Simulation summary

Crystal; Symmetry; Functional; Result
AlPtSc₂S; P4/nmm, #129; r²SCAN; "shortest Sc–S distance 2.55 angstrom; shortest Pt–Al distance 2.64 angstrom"
GdYCBr2; P3m1; HSE06; calculated energy band gap 1.25 eV